Compound, Space group, Case, Theory, Remark, Result
La3P5Ti, P6_3/mcm, n-type carriers, r2SCAN + SOC, "The undoped crystal's own electrons and holes change the coefficient by 10 μV/K or more up to 10²¹ per cm³ at 300 K, up to 10²¹ at 600 K and up to 10²¹ at 900 K, and the second set's often at heavier doping and lower temperature too. Those values, of which some even have their sign reversed, hang on the overlap, and on giving electrons and holes the same relaxation time. r2SCAN can close a real gap. HSE06 gives these bands no gap", "S (300 K, doping 1e+18 cm⁻³) 12 μV/K; S (300 K, doping 1e+19 cm⁻³) 12 μV/K; S (300 K, doping 1e+20 cm⁻³) 13 μV/K; S (300 K, doping 1e+21 cm⁻³) 17 μV/K"
Al3InN4, Cm, n-type carriers, r2SCAN + SOC, -, "S (300 K, doping 1e+18 cm⁻³) -320 μV/K; S (300 K, doping 1e+19 cm⁻³) -141 μV/K; S (300 K, doping 1e+20 cm⁻³) -38 μV/K"